When NiLaO3 (space group R-3c) (uniaxial strain ε = -1.2% along [1-100]) is calculated with PBEsol+DMFT (remark: doubtful: the cells may differ in a second way, such as a distortion that only some of them made, so their differences needn't come from the stated change), the mass enhancement of the quasiparticles is 2.638.